Compound  Symmetry  Case  expt.  Method  Remark  Computed band gap Eg [eV]
cubic Nb3Bi  Pm-3n  -  band gap = 0 eV (A15, a metal, no gap)  LDA  -  0.00
AmOBr  -  sheet, +2.25% biaxial strain in its plane  -  TM  doubtful  0.00
C54 TiGe2  Fddd  -  band gap = 0 eV (metallic, no gap)  optB86b-vdW  -  0.00
tetragonal Y2Ag2Au  I4/mmm  -  -  r2SCAN  -  0.00
rhombohedral Mg3B3C3Bi  R3  -  -  HSE06  -  0.00
monoclinic Ta2VTe6  C2/m  -  -  r²SCAN+rVV10  -  0.00
tetragonal GaAlN2  P4/nmm  pressure: 5 GPa  -  HSE06  -  3.55
orthorhombic Tl2PaTaO8  Cmmm  -  -  HSE06  -  3.05